First-principles data

According to LDA, AlIn3As4 in Pmm2, No. 25 has a cell volume of 209.8 Å³ and a number of formula units Z of 1.
At the PBEsol level, CaK2H3F in Immm, No. 71 shows a cell volume (Z = 2) of 265.5 Å³.
At the MS2 level, monoclinic Ga2S3 in Cc, No. 9 shows a cell volume (Z = 4) of 441.4 Å³.
According to optB86b-vdW, PdBa2 in P-3m1, No. 164 has a cell volume of 130.9 Å³ and a number of atoms in the cell of 3.
According to PBEsol, Al2YScN4 in P2/m, No. 10 has a cell volume of 84.32 Å³, a number of atoms in the cell of 8 and a volume per atom of 10.54 Å³.
At the LDA level, Al4S3Se3 in P2/m, No. 10 shows a cell volume of 195.4 Å³ and a number of formula units Z of 1.
According to PET-MAD-S 1.6+D3(BJ) (machine-learned potential), vacancy-ordered double perovskite Cs2TeBr6 has a cell volume of 1295 Å³ and a number of formula units Z of 4.
At the PET-OMAD-S (machine-learned potential) level, Sn2CuAu in P-3m1, No. 164 shows a cell volume (Z = 1) of 81.10 Å³.
At the r2SCAN+rVV10 level, Be2ZnHgTe4 in I-4, No. 82 shows a cell volume of 423.7 Å³ and a number of atoms in the cell of 16.
At the PBEsol level, AlGaB2N4 in Pm, No. 6 shows a cell volume (8 atoms) of 65.63 Å³.
At the r2SCAN+rVV10 level, Ni2KTeO6 in Ama2, No. 40 shows a cell volume (40 atoms) of 575.6 Å³.
At the SOGGA level, InZn in I41/amd shows a cell volume (Z = 4) of 155.5 Å³ and a volume per atom of 19.44 Å³.
According to RPBE, BaSn2S5 in Pccn has a cell volume (32 atoms) of 919.4 Å³.
At the r2SCAN+rVV10 level, C10H10BrNO3S in P-1, No. 2 shows a cell volume of 539.8 Å³, a number of formula units Z of 2 and a volume per atom of 10.38 Å³.
At the PBE level, Cd2SeTe in P-4m2, No. 115 shows a cell volume of 130.5 Å³ and a number of formula units Z of 1.
According to BLYP, YKTe2 in R3m, No. 160 has a cell volume (hexagonal axes, Z = 3) of 462.5 Å³.
At the HSE06 level, Hg3ZnSeTe3 in Pmm2 shows a cell volume of 257.0 Å³ and a number of atoms in the cell of 8.
According to r2SCAN, Cr5SiB2 in I4/mcm, No. 140 has a cell volume of 334.1 Å³ and a number of atoms in the cell of 32.
According to r2SCAN+rVV10, UO4H2 in R-3m, No. 166 has a cell volume (hexagonal axes, 21 atoms) of 229.7 Å³.
According to r2SCAN, Co3Ni3Cu in R-3m has a cell volume (hexagonal axes, 42 atoms) of 453.6 Å³ and a volume per atom of 10.80 Å³.
According to PBE, ZrHfSe4 in P2_1/m, No. 11 has a cell volume of 283.1 Å³ and a number of formula units Z of 2.
According to r2SCAN, Sr3Li4Si2N6 in C2/m, No. 12 has a cell volume (30 atoms) of 365.4 Å³ and a volume per atom of 12.18 Å³.
According to r2SCAN+rVV10, BaAt3 in P2_1/m, No. 11 has a cell volume (Z = 2) of 372.5 Å³.
At the PBE level, LuTaO4 in I-4m2 shows a cell volume of 173.0 Å³ and a number of formula units Z of 2.